Simulation summary

Calculations on Mg5Rh6In (space group Immm) with r2SCAN yield a plasma frequency of 6.09 eV, a vF,rms of 7.00 ×10⁵ m/s, a product of electrical resistivity ρ and carrier mean free path λ of 9.62 ×10⁻¹⁶ Ω m², a smallest principal plasma frequency of 6.07 eV, a maximum plasma energy ħω_p of 6.12 eV and a resistivity × MFP along the best axis of 9.42 ×10⁻¹⁶ Ω m². With rVV10, we obtain for WMo2Se2Te4 (space group P3m1) a V/N of 25 A^3/atom. Calculations on SrRhIr (space group Imma) with r2SCAN yield an electronic density of states N(EF) with SO coupling of 1.00 per eV per atom. With r2SCAN+rVV10 with HSE06 band edges, we obtain for the point defect Ta_i in rock-salt lead sulfide (in the growth regime where the defect forms most readily) (remark: further charges may be stable) a formation energy (EF = Eg/2) of 2.60 eV. With PBEsol+DMFT, we obtain for TiVO4 (space group I-4m2) a calculated E_gap of 0.0 eV. Calculations on the point defect V_Ga in Cu2InGaS4 (space group I-4) (in the growth regime where the defect forms most readily) with r2SCAN with HSE06 band edges (remark: further charges may be stable) yield a charge-state +1 formation energy (EF at the VB maximum) of 2.60 eV, a charge-state -2 formation energy (EF at the VB maximum) of 3.24 eV and a charge-state -3 formation energy (EF at the VB maximum) of 4.87 eV. Calculations on AlGaN2(10-10) with an YIr2 overlayer with r2SCAN with HSE06 band edges (remark: this method failed its lab check) yield an Ec − EF at the interface of 2.64 eV and an EF − Ev at the interface of 1.54 eV. With r2SCAN+U, we obtain for CaMg3VO5 (space group R3m) a K0 of 156 GPa. Calculations on CaNi4O8 (space group R-3m) with r2SCAN (remark: doubtful: the gap is so narrow that the bands may be crossed or inverted) yield a calculated E_gap of 0.1 eV. Calculations on MnCo2ZnN (space group P4/mmm) with r2SCAN yield a formation energy from the elements of -0.2 eV per atom. With r2SCAN, we obtain for scheelite-type silver perrhenate a B/G of 3.74, a longitudinal speed of sound of 3.03 km/s, a transverse sound velocity of 1.35 km/s, an average sound velocity of 1.52 km/s, a θD of 188 K and a κL,min of 0.55 W/(m K). Calculations on stannite CuZn2InS4 with r2SCAN shifted to the HSE06 gap yield a calculated onset energy in excess of the band gap Eg of 0.03 eV, a lowest photon energy with direct absorption coefficient α_dir ≥ 10 μm⁻¹ of 3.29 eV, an optical absorption coefficient for vertical transitions at a wavelength of 589 nm of 1.4 per μm and an ideal solar conversion efficiency of a 0.5 micron thick PV cell without phonon-assisted absorption of 20.3 %. With r2SCAN, we obtain for Ca2Pt4CuAl3 (space group P-4m2) a magnitude of e²qQ/h at the Cu site of 0.929 MHz and a highest ν_NQR(Cu) of 0.464 MHz. With r2SCAN, we obtain for Cu2Ga2Se3S (space group C2) a CBM effective mass of 0.12 m_e. Calculations on Fr2AuO2 (space group I4/mmm) with r2SCAN+rVV10 yield a Bader volume averaged over Fr sites of 38.6 Å3, a Bader volume averaged over Au sites of 30.7 Å3 and a Bader volume averaged over O sites of 16.3 Å3. With rev-vdW-DF2, we obtain for LiBiO2 (space group P2_1/m) (remark: doubtful) a mh* (harmonic average over directions) of 1.472 m_e. With r2SCAN+rVV10 with HSE06 band edges, we obtain for the point defect F_Se in Si2Se3S (space group Cm) (position 2a, x/a = 0.12, y/b = 0, z/c = 0.35) a zero-phonon line for electron capture in charge state +1 of 1.85 eV and a classical barrier height Eb for radiationless electron capture at defect charge +1 of 0.03 eV. Calculations on PdIn (space group Pm-3m) (+1.6% axial strain along [110] at fixed cross-section) with LDA yield a lowest ω_opt(Γ) (< 0 if imaginary) of 135.3 cm^-1. With r2SCAN + spin-orbit coupling, we obtain for AgVS2 (space group P-6m2) a magnetocrystalline anisotropy K of 0.0080 MJ/m³ and an anisotropy energy E_ani of 0.0035 meV per magnetic atom. Calculations on BaCaMgBi2 (space group Cmc2_1) with r2SCAN and r2SCAN+rVV10 yield a refractive index na (E ∥ a) of 3.283, a refractive index nb (E ∥ b) of 3.282 and a refractive index for light polarized along the c axis of 3.268. With HSE06 + spin-orbit coupling, we obtain for positive charge carriers (holes) in Sn5O2(PO4)2 (space group P-1) a S at carrier concentration 1e+18 cm⁻³ and T = 600 K of 699 uV/K, a S at carrier concentration 1e+19 cm⁻³ and T = 600 K of 501 uV/K, a S at carrier concentration 1e+20 cm⁻³ and T = 600 K of 306 uV/K and a S at carrier concentration 1e+21 cm⁻³ and T = 600 K of 129 uV/K. With r2SCAN, we obtain for MnFe2Ga3 (space group C2/m) a highest magnetic moment on any atom of 3.30 μ_B, a Js of 0.00 T, an abs(P(EF)) of 0.00 % and a ferromagnetic stabilization energy relative to the lowest competing magnetic order of -77 meV per magnetic atom. With r2SCAN + spin-orbit coupling, we obtain for Cu2InAlS4 (space group I-42m) (remark: The undoped crystal's own electrons and holes change the coefficient by 10 μV/K or more up to 10¹⁸ per cm³ at 900 K, and the second set's often at heavier doping and lower temperature too. Those values hang on the gap, and on giving electrons and holes the same relaxation time. r2SCAN usually makes a gap too narrow. HSE06 gives these bands a gap of 1.75 eV) a Seebeck coefficient at zero doping and T = 600 K of -505 uV/K and a Seebeck coefficient at zero doping and T = 900 K of -340 uV/K. With r2SCAN, we obtain for LuBiO3 (space group R-3) a distance to the convex hull of 69 meV per atom, a cohesive energy of 5.53 eV per atom, a D_calc of 9.64 g/cm3 and a formation energy with SOC of -2.407 eV per atom.